Calculated properties

r²SCAN run on Ba7Ga(BO3)6 in R-3, #148 finished: shear modulus μ = 27.1 GPa, elastic modulus = 71.8 GPa, Poisson's ratio = 0.33, mass density = 4.89 g/cm^3, bulk modulus −V(∂P/∂V) = 66.7 GPa, universal anisotropic index = 0.18
r²SCAN run on La3Mg2Ag in P4/mmm finished: shear modulus μ = 19.7 GPa, elastic modulus = 50.8 GPa, Poisson's ratio = 0.29, mass density = 5.26 g/cm^3, bulk modulus −V(∂P/∂V) = 39.3 GPa, universal anisotropic index = 1.5
r²SCAN run on Ni4RhPd4 in I4/mmm, #139 finished: shear modulus μ = 73.7 GPa, elastic modulus = 197 GPa, Poisson's ratio = 0.33, mass density = 10.8 g/cm^3, bulk modulus −V(∂P/∂V) = 196 GPa, universal anisotropic index = 0.73
r²SCAN run on Al2(CN2)3 in R-3c finished: shear modulus μ = 58 GPa, elastic modulus = 149 GPa
r²SCAN+U run on La2CoPtO6 in R-3, #148 finished: shear modulus μ = 56.8 GPa, elastic modulus = 154 GPa, Poisson's ratio = 0.35, mass density = 8.32 g/cm^3, bulk modulus −V(∂P/∂V) = 170 GPa, universal anisotropic index = 0.41
r²SCAN run on Tl2BaSe2 in R-3m, #166 finished: shear modulus μ = 12 GPa, elastic modulus = 30 GPa
r²SCAN run on Y8NSe3S3 in R-3m, #166 finished: shear modulus μ = 53.6 GPa, elastic modulus = 133 GPa, Poisson's ratio = 0.24, mass density = 5.10 g/cm^3, bulk modulus −V(∂P/∂V) = 83.9 GPa, universal anisotropic index = 0.70
r²SCAN run on PbScS2 in R-3m, #166 finished: shear modulus μ = 16.2 GPa, elastic modulus = 44.4 GPa
r²SCAN+rVV10 run on K3Al12O4N10 in P-42m finished: shear modulus μ = 22 GPa, elastic modulus = 51 GPa
r²SCAN run on Ta2CrFe in P4/mmm finished: shear modulus μ = 94.0 GPa, elastic modulus = 248 GPa, Poisson's ratio = 0.32, mass density = 13.6 g/cm^3, bulk modulus −V(∂P/∂V) = 228 GPa, universal anisotropic index = 0.53
r²SCAN run on Zn18GaHf5Zr15N40 in P1 finished: shear modulus μ = 86 GPa, elastic modulus = 222 GPa
r²SCAN+rVV10 run on Zn2TeSe in R3m, #160 finished: shear modulus μ = 27.0 GPa, elastic modulus = 70.1 GPa, Poisson's ratio = 0.30, mass density = 5.55 g/cm^3, bulk modulus −V(∂P/∂V) = 58.5 GPa, universal anisotropic index = 0.78
r²SCAN run on AlSiAsO5 in P-1, #2 finished: shear modulus μ = 44.1 GPa, elastic modulus = 109 GPa
r²SCAN run on SrGa2P2 in R-3m, #166 finished: shear modulus μ = 49.3 GPa, elastic modulus = 119 GPa, Poisson's ratio = 0.20, mass density = 4.29 g/cm^3, bulk modulus −V(∂P/∂V) = 66.6 GPa, universal anisotropic index = 0.68
r²SCAN run on CaMg3Pd in Cmmm, #65 finished: shear modulus μ = 23.3 GPa, elastic modulus = 59.6 GPa, Poisson's ratio = 0.28, mass density = 3.13 g/cm^3, bulk modulus −V(∂P/∂V) = 44.1 GPa, universal anisotropic index = 0.69
r²SCAN run on HfMn2Si2 in I4/mmm, #139 finished: shear modulus μ = 91.5 GPa, elastic modulus = 231 GPa, Poisson's ratio = 0.27, mass density = 8.06 g/cm^3, bulk modulus −V(∂P/∂V) = 164 GPa, universal anisotropic index = 1.0
r²SCAN run on Ti4TaB6 in Cmmm, #65 finished: shear modulus μ = 219 GPa, elastic modulus = 504 GPa, Poisson's ratio = 0.15, mass density = 6.52 g/cm^3, bulk modulus −V(∂P/∂V) = 240 GPa, universal anisotropic index = 0.12
r²SCAN run on BaMg11Ag in C2/m finished: shear modulus μ = 20.3 GPa, elastic modulus = 51.5 GPa, Poisson's ratio = 0.27, mass density = 2.67 g/cm^3, bulk modulus −V(∂P/∂V) = 36.7 GPa, universal anisotropic index = 0.83
r²SCAN run on Sr7In3O2 in Cmmm, #65 finished: shear modulus μ = 27 GPa, elastic modulus = 67 GPa
r²SCAN run on OsTcTe4 in P21/c finished: shear modulus μ = 81 GPa, elastic modulus = 198 GPa
r²SCAN run on Cs2LiGaF6 in P-3m1, #164 finished: shear modulus μ = 13 GPa, elastic modulus = 34 GPa
r²SCAN run on ScZrGeTe in R3m, #160 finished: shear modulus μ = 52 GPa, elastic modulus = 129 GPa
r²SCAN run on YAgSe2 in P2_12_12_1, #19 finished: shear modulus μ = 24.2 GPa, elastic modulus = 63.6 GPa, Poisson's ratio = 0.31, mass density = 5.91 g/cm^3, bulk modulus −V(∂P/∂V) = 56.4 GPa, universal anisotropic index = 0.12; vs experiment: density = 5.79 g/cm³ (orthorhombic, AgErSe2 type, X-ray density)
r²SCAN+rVV10 run on C8H9IO2 in Cmc2_1, #36 finished: shear modulus μ = 4.3 GPa, elastic modulus = 11.4 GPa, Poisson's ratio = 0.33, mass density = 2.04 g/cm^3, bulk modulus −V(∂P/∂V) = 11.2 GPa, universal anisotropic index = 1.5